Calculated properties

At the a learned potential, quasi-harmonic to first order, on a structure that the potential relaxed and DFT didn't level, Li$_{4}$HgP$_{2}$ [R3m] shows a direction-averaged linear CTE at room temperature (MLIP) of 26.8 ppm/K, a Grüneisen parameter γ at room temperature (MLIP) of 1.73, a constant-volume temperature derivative of pressure at room temperature from a machine-learned force field of 4.05 MPa/K, a MLIP-predicted coefficient of thermal expansion α$_{a}$ at room temperature of 26.8 ppm/K, a coefficient of thermal expansion in the b direction at room temperature calculated with a machine learning interatomic potential of 26.8 ppm/K and a linear thermal expansion coefficient α$_{c}$ at room temperature calculated with a machine learning interatomic potential of 26.7 ppm/K.

At the a learned potential, quasi-harmonic to first order, on a structure that the potential relaxed and DFT didn't level, Y$_{2}$ScIr [Pnma] shows a direction-averaged linear CTE at room temperature (MLIP) of 9.7 ppm/K, a mean α$_{L}$ (ML potential, 300–1000 K) of 10.0 ppm/K, a Grüneisen parameter γ at room temperature (MLIP) of 1.32, a constant-volume temperature derivative of pressure at room temperature from a machine-learned force field of 2.11 MPa/K, a MLIP-predicted coefficient of thermal expansion α$_{a}$ at room temperature of 9.3 ppm/K and a coefficient of thermal expansion in the b direction at room temperature calculated with a machine learning interatomic potential of 17.5 ppm/K.

According to a learned potential, quasi-harmonic to first order, on a structure that the potential relaxed and DFT didn't, LuIrC$_{2}$ [Amm2] has a direction-averaged linear CTE at room temperature (MLIP) of 9.3 ppm/K, a Grüneisen parameter γ at room temperature (MLIP) of 1.66, a constant-volume temperature derivative of pressure at room temperature from a machine-learned force field of 4.10 MPa/K, a MLIP-predicted coefficient of thermal expansion α$_{a}$ at room temperature of 23.9 ppm/K, a coefficient of thermal expansion in the b direction at room temperature calculated with a machine learning interatomic potential of -2.4 ppm/K and a linear thermal expansion coefficient α$_{c}$ at room temperature calculated with a machine learning interatomic potential of 6.5 ppm/K.

At the a learned potential, quasi-harmonic to first order, on a structure that the potential relaxed and DFT didn't level, MgRuB [Pnma] shows a direction-averaged linear CTE at room temperature (MLIP) of 10.1 ppm/K, a Grüneisen parameter γ at room temperature (MLIP) of 1.74, a constant-volume temperature derivative of pressure at room temperature from a machine-learned force field of 4.94 MPa/K, a MLIP-predicted coefficient of thermal expansion α$_{a}$ at room temperature of 11.4 ppm/K, a coefficient of thermal expansion in the b direction at room temperature calculated with a machine learning interatomic potential of 22.0 ppm/K and a linear thermal expansion coefficient α$_{c}$ at room temperature calculated with a machine learning interatomic potential of -3.1 ppm/K.

At the a learned potential, quasi-harmonic to first order, on a structure that the potential relaxed and DFT didn't level, Mn$_{3}$BN [Cmcm] shows a direction-averaged linear CTE at room temperature (MLIP) of 8.1 ppm/K, a mean α$_{L}$ (ML potential, 300–1000 K) of 9.8 ppm/K, a Grüneisen parameter γ at room temperature (MLIP) of 1.31, a constant-volume temperature derivative of pressure at room temperature from a machine-learned force field of 4.54 MPa/K, a MLIP-predicted coefficient of thermal expansion α$_{a}$ at room temperature of 6.7 ppm/K and a coefficient of thermal expansion in the b direction at room temperature calculated with a machine learning interatomic potential of 9.2 ppm/K.

According to a learned potential, quasi-harmonic to first order, on a structure that the potential relaxed and DFT didn't, Ag$_{3}$Tl$_{7}$ [P6$_{3}$mc] has a direction-averaged linear CTE at room temperature (MLIP) of 23.7 ppm/K, a Grüneisen parameter γ at room temperature (MLIP) of 2.01, a constant-volume temperature derivative of pressure at room temperature from a machine-learned force field of 3.37 MPa/K, a MLIP-predicted coefficient of thermal expansion α$_{a}$ at room temperature of 30.8 ppm/K, a coefficient of thermal expansion in the b direction at room temperature calculated with a machine learning interatomic potential of 30.8 ppm/K and a linear thermal expansion coefficient α$_{c}$ at room temperature calculated with a machine learning interatomic potential of 9.5 ppm/K.

According to PET-OMat, quasi-harmonic to first order, on a structure that the potential relaxed and DFT didn't, ErGeNbO$_{6}$ [P312] has a direction-averaged linear CTE at room temperature (MLIP) of 6.6 ppm/K, a mean α$_{L}$ (ML potential, 300–1000 K) of 7.9 ppm/K, a Grüneisen parameter γ at room temperature (MLIP) of 1.14, a constant-volume temperature derivative of pressure at room temperature from a machine-learned force field of 2.92 MPa/K, a MLIP-predicted coefficient of thermal expansion α$_{a}$ at room temperature of 4.3 ppm/K and a coefficient of thermal expansion in the b direction at room temperature calculated with a machine learning interatomic potential of 4.3 ppm/K.

According to PET-OMAD, quasi-harmonic to first order (on a structure that the potential relaxed and DFT didn't), Ca$_{3}$Mg [Pm$\bar{3}$m] has a direction-averaged linear CTE at room temperature (MLIP) of 26.1 ppm/K, a Grüneisen parameter γ at room temperature (MLIP) of 1.34, a MLIP-predicted coefficient of thermal expansion α$_{a}$ at room temperature of 26.1 ppm/K, a coefficient of thermal expansion in the b direction at room temperature calculated with a machine learning interatomic potential of 26.1 ppm/K and a linear thermal expansion coefficient α$_{c}$ at room temperature calculated with a machine learning interatomic potential of 26.1 ppm/K.

According to a learned potential, quasi-harmonic to first order, on a structure that the potential relaxed and DFT didn't, Ga$_{5}$Si$_{11}$As$_{4}$ [P$\bar{4}$m2] has a direction-averaged linear CTE at room temperature (MLIP) of 4.1 ppm/K, a mean α$_{L}$ (ML potential, 300–1000 K) of 5.0 ppm/K, a Grüneisen parameter γ at room temperature (MLIP) of 0.63, a constant-volume temperature derivative of pressure at room temperature from a machine-learned force field of 1.06 MPa/K, a MLIP-predicted coefficient of thermal expansion α$_{a}$ at room temperature of 3.8 ppm/K and a coefficient of thermal expansion in the b direction at room temperature calculated with a machine learning interatomic potential of 3.8 ppm/K.

According to PET-MAD, quasi-harmonic to first order (on a structure that the potential relaxed and DFT didn't), LuTh$_{2}$H$_{6}$ [I4/mmm] has a direction-averaged linear CTE at room temperature (MLIP) of 7.6 ppm/K, a Grüneisen parameter γ at room temperature (MLIP) of 1.11, a MLIP-predicted coefficient of thermal expansion α$_{a}$ at room temperature of 17.8 ppm/K, a coefficient of thermal expansion in the b direction at room temperature calculated with a machine learning interatomic potential of 17.8 ppm/K and a linear thermal expansion coefficient α$_{c}$ at room temperature calculated with a machine learning interatomic potential of -12.9 ppm/K.

At the a learned potential, quasi-harmonic to first order, on a structure that the potential relaxed and DFT didn't level, Y$_{2}$Os$_{3}$Al$_{7}$Si$_{2}$ [Cmcm] shows a direction-averaged linear CTE at room temperature (MLIP) of 8.3 ppm/K, a mean α$_{L}$ (ML potential, 300–1000 K) of 9.0 ppm/K, a Grüneisen parameter γ at room temperature (MLIP) of 1.53, a constant-volume temperature derivative of pressure at room temperature from a machine-learned force field of 3.44 MPa/K, a MLIP-predicted coefficient of thermal expansion α$_{a}$ at room temperature of 8.7 ppm/K and a coefficient of thermal expansion in the b direction at room temperature calculated with a machine learning interatomic potential of 9.7 ppm/K.

According to a learned potential, quasi-harmonic to first order, on a structure that the potential relaxed and DFT didn't, Ir$_{5}$CuZn$_{2}$B$_{2}$ [P4/mbm] has a direction-averaged linear CTE at room temperature (MLIP) of 9.5 ppm/K, a mean α$_{L}$ (ML potential, 300–1000 K) of 10.1 ppm/K, a Grüneisen parameter γ at room temperature (MLIP) of 2.40, a constant-volume temperature derivative of pressure at room temperature from a machine-learned force field of 7.11 MPa/K, a MLIP-predicted coefficient of thermal expansion α$_{a}$ at room temperature of 11.4 ppm/K and a coefficient of thermal expansion in the b direction at room temperature calculated with a machine learning interatomic potential of 11.4 ppm/K.

According to PET-OMAD, quasi-harmonic to first order (on a structure that the potential relaxed and DFT didn't), Zr$_{2}$PN [P6$_{3}$/mmc] has a direction-averaged linear CTE at room temperature (MLIP) of 8.3 ppm/K, a mean α$_{L}$ (ML potential, 300–1000 K) of 9.4 ppm/K, a Grüneisen parameter γ at room temperature (MLIP) of 1.81, a MLIP-predicted coefficient of thermal expansion α$_{a}$ at room temperature of 4.4 ppm/K, a coefficient of thermal expansion in the b direction at room temperature calculated with a machine learning interatomic potential of 4.4 ppm/K and a linear thermal expansion coefficient α$_{c}$ at room temperature calculated with a machine learning interatomic potential of 16.1 ppm/K.

At the a learned potential, quasi-harmonic to first order, on a structure that the potential relaxed and DFT didn't level, YRhB$_{4}$ [Cmmm] shows a direction-averaged linear CTE at room temperature (MLIP) of 6.8 ppm/K, a mean α$_{L}$ (ML potential, 300–1000 K) of 8.5 ppm/K, a Grüneisen parameter γ at room temperature (MLIP) of 1.57, a constant-volume temperature derivative of pressure at room temperature from a machine-learned force field of 4.33 MPa/K, a MLIP-predicted coefficient of thermal expansion α$_{a}$ at room temperature of 5.4 ppm/K and a coefficient of thermal expansion in the b direction at room temperature calculated with a machine learning interatomic potential of 5.2 ppm/K.

At the a learned potential, quasi-harmonic to first order, on a structure that the potential relaxed and DFT didn't level, LaTc$_{2}$Si$_{2}$ [I4/mmm] shows a direction-averaged linear CTE at room temperature (MLIP) of 6.2 ppm/K, a mean α$_{L}$ (ML potential, 300–1000 K) of 6.6 ppm/K, a Grüneisen parameter γ at room temperature (MLIP) of 1.21, a constant-volume temperature derivative of pressure at room temperature from a machine-learned force field of 2.49 MPa/K, a MLIP-predicted coefficient of thermal expansion α$_{a}$ at room temperature of 1.3 ppm/K and a coefficient of thermal expansion in the b direction at room temperature calculated with a machine learning interatomic potential of 1.3 ppm/K.

According to a learned potential, quasi-harmonic to first order, on a structure that the potential relaxed and DFT didn't, K$_{2}$Mo$_{3}$As$_{3}$ [P$\bar{6}$m2] has a direction-averaged linear CTE at room temperature (MLIP) of 16.9 ppm/K, a Grüneisen parameter γ at room temperature (MLIP) of 1.15, a constant-volume temperature derivative of pressure at room temperature from a machine-learned force field of 1.85 MPa/K, a MLIP-predicted coefficient of thermal expansion α$_{a}$ at room temperature of 19.2 ppm/K, a coefficient of thermal expansion in the b direction at room temperature calculated with a machine learning interatomic potential of 19.2 ppm/K and a linear thermal expansion coefficient α$_{c}$ at room temperature calculated with a machine learning interatomic potential of 12.4 ppm/K.